* Nb4V2Si5 [Ibam]: r²SCAN volume of the conventional unit cell (Z = 4) 642.4 Å³
* CsKPtTe2 [Imm2]: HISS unit cell volume 360.2 Å³, number of formula units Z 2
* Ti3Ni [P4/mmm]: MACE-MPA-0 (machine-learned potential) volume of the unit cell 61.15 Å³, number of formula units Z 1
* IrRh5Ni3 [P31m]: PET-OMat-S (machine-learned potential) unit cell volume 118.5 Å³, number of formula units Z 1
* ordered CdS0.5Se0.5 [R3m]: PET-OMat-S (machine-learned potential) volume of the unit cell (hexagonal axes, 12 atoms) 335.7 Å³, volume per atom 27.98 Å³
* Mg3IrGa3Ge2 [P-62m]: r²SCAN volume of the unit cell 157.6 Å³, number of atoms in the cell 9, volume per atom 17.51 Å³
* B2 YRh [Pm-3m]: LDA volume of the unit cell 37.82 Å³, number of formula units Z 1
* ordered Sn0.5Ge0.5O2 [Cmmm]: GGA-PBE volume of the unit cell 136.5 Å³, number of atoms in the cell 12, volume per atom 11.37 Å³
* RhZn3As3 [P63/mmc]: r²SCAN+rVV10 cell volume (Z = 2) 239.7 Å³, volume per atom 17.12 Å³
* HfGe(PO4)2 [C2]: HSE conventional cell volume 433.4 Å³, number of formula units Z 2
* Th3Sb2Te [Immm]: r²SCAN volume of the conventional unit cell 385.7 Å³, number of atoms in the cell 12
* Sm3Lu3MoTe2 [P-62m]: r²SCAN cell volume (9 atoms) 250.2 Å³
* V2SiO4 [Imma]: r²SCAN unit cell volume (Z = 8) 565.6 Å³
* Ca2SnS4 [Pbam]: LDA unit cell volume 303.5 Å³, number of atoms in the cell 14
* In3N2P [Imm2]: r²SCAN+D4 unit cell volume (12 atoms) 219.7 Å³, volume per atom 18.31 Å³
* D03 Ni3Sn: GGA-PBEsol unit cell volume (Z = 4) 199.8 Å³
* copper indium ditelluride [R-3m]: PET-OMat-S (machine-learned potential) unit-cell volume (hexagonal axes) 302.7 Å³, number of formula units Z 3, volume per atom 25.22 Å³
* K4SeS2 [R-3m]: r²SCAN+rVV10 unit cell volume (hexagonal axes) 749.5 Å³, number of formula units Z 3
* Sr4TeS3 [Pm-3m]: r²SCAN cell volume (8 atoms) 242.8 Å³
* PSI [P3m1]: PBEsol+D3(BJ) volume of the unit cell 67.07 Å³, number of formula units Z 1, volume per atom 22.36 Å³
* ordered Sr5.5Ca0.5Si2Se5 [P21/m]: r²SCAN unit cell volume 1552 Å³, number of atoms in the cell 52, volume per atom 29.84 Å³
* Na2PuF6 [Immm]: r²SCAN unit cell volume 243.9 Å³, number of formula units Z 2, volume per atom 13.55 Å³
* TiPt5As [P4/mmm]: r²SCAN unit cell volume (7 atoms) 111.6 Å³, volume per atom 15.95 Å³
* Sr2Zr7O16 [R-3]: r²SCAN unit cell volume (hexagonal axes, 75 atoms) 957.0 Å³, volume per atom 12.76 Å³
* ordered BaSe0.5S0.5 [P4/mmm]: revPBE0 unit cell volume (4 atoms) 141.9 Å³
* CdAlPSe [R3m]: r²SCAN unit cell volume (hexagonal axes, Z = 3) 287.5 Å³, volume per atom 23.96 Å³
* KYZr2O6 [Amm2]: GGA-PBEsol cell volume (Z = 2) 279.4 Å³
* Ac2SeH4 [R-3m]: HSE cell volume (hexagonal axes, 21 atoms) 360.7 Å³, volume per atom 17.18 Å³
* Ti6SiN4 [Cmcm]: r²SCAN unit cell volume 488.0 Å³, number of atoms in the cell 44
* LiCuCN2 [Pccm]: r²SCAN conventional cell volume (Z = 2) 126.8 Å³
* Mg6PbO8 [Fm-3m]: vdW-DF-cx unit-cell volume (60 atoms) 664.1 Å³
* orthorhombic CaCl2 [Pnnm]: HSE06+D3 cell volume (6 atoms) 161.6 Å³